formula & space group & functional & result \\
\hline
Y2BeO4 & Pnma & r2SCAN+rVV10 & volume of the unit cell (Z = 4) 360.1 Å³ \\
alpha-cesium lead chloride & - & PBEsol & volume of the unit cell 177.3 Å³; number of atoms in the cell 5; volume per atom 35.46 Å³ \\
TiZr2C2 & Immm & HSE06 & volume of the unit cell (10 atoms) 142.3 Å³ \\
Au2InSb & P4/mmm & PBEsol+D3(BJ) & volume of the unit cell 86.27 Å³; number of formula units Z 1 \\
K2ZrRuO6 & Fm-3m & MACE-MPA-0 (machine-learned potential) & volume of the unit cell (40 atoms) 536.6 Å³ \\
Tl3TeF & Pm-3m & r2SCAN+rVV10 & volume of the unit cell 143.4 Å³; number of formula units Z 1; volume per atom 28.68 Å³ \\
LuPtZn & Pnma & PBEsol & volume of the unit cell 217.7 Å³; number of atoms in the cell 12 \\
EuPt4Ag & F-43m & r²SCAN & volume of the unit cell (Z = 4) 436.3 Å³; volume per atom 18.18 Å³ \\